r2SCAN+rVV10 and r2SCAN run on BaLa2Se4 (space group I-42d) finished: electron Frohlich coupling = 1.56, electron polaron binding = 37 meV, electron polaron mass = 0.80 m_e, mean longitudinal polar phonon = 23 meV
r2SCAN+rVV10 with HSE06 band edges run on Sr3Si2As4 (space group C2/c), Si vacancy (remark: further charges may be stable) finished: zero phonon line (hole capture at charge 0) = 0.80 eV, relaxation energy (hole capture at charge 0) = 0.53 eV, mean phonon energy (hole capture at charge 0) = 15 meV, lower bound on the Huang Rhys factor (hole capture at charge 0) = 35.8, classical barrier to nonradiative capture (hole capture at charge 0) = 0.03 eV
DFT (r2SCAN) run on Cu2V2O7 (space group P-1), (1-10) surface, ending in Cu2O over 3 O finished: surface energy = 0.45 J/m²
DFT (r2SCAN) run on BaAu2Ga3 (space group P6/mmm) finished: quadrupole coupling size (Ga) = 14.6 MHz, highest NQR line (Ga) = 7.47 MHz
DFT (LDA) run on MgRuCo2C (space group P4/mmm) (remark: doubtful; without LO-TO splitting) finished: highest zone-center phonon = 638 cm⁻¹
r2SCAN+rVV10 run on C13H12HgN8 (space group P-1) finished: electron density of states mass = 9.1 m_e, effective density of conduction states at 300 K = 6.9e+20 per cm³, distance to the next conduction band = 0.00 eV, hole mass = 16 m_e, hole density of states mass = 11 m_e, effective density of valence states at 300 K = 9.3e+20 per cm³
hybrid DFT (HSE06) run on NiAu2In (space group I4/mmm), (100)-oriented surface, 4.0 Å slab finished: work function = 4.36 eV
DFT (r2SCAN) run on WPd4Ag (space group Pmmm) finished: colour CIELAB (L*) = 83, colour CIELAB (a*) = 1, colour CIELAB (b*) = 0.00, colour CIELAB (C*) = 1
DFT (r2SCAN) run on MoAl5 (space group P6322) finished: mean Bader basin volume (Mo) = 25.3 Å³, mean Bader basin volume (Al) = 13.1 Å³
DFT (r2SCAN) run on BaIn2Ge2 (space group P-3m1) finished: states at the Fermi level per eV per atom of its element (Ba 5d) = 0.027, states at the Fermi level per eV per atom of its element (In 5s) = 0.016, states at the Fermi level per eV per atom of its element (In 5p) = 0.024, states at the Fermi level per eV per atom of its element (Ge 4s) = 0.006, states at the Fermi level per eV per atom of its element (Ge 4p) = 0.12
DFT (r2SCAN) run on Tb3NS3 (space group Pnma) finished: bulk modulus = 73 GPa
DFT (r2SCAN) run on Zr6AlAs2 (space group P-62m) (remark: metallic, and in good metals electrons carry most of the heat) finished: bulk over shear modulus = 1.85, longitudinal sound speed = 5.70 km/s, transverse sound speed = 3.20 km/s, mean sound speed = 3.56 km/s, Debye temperature = 388 K, minimum lattice thermal conductivity = 0.90 W/(m K)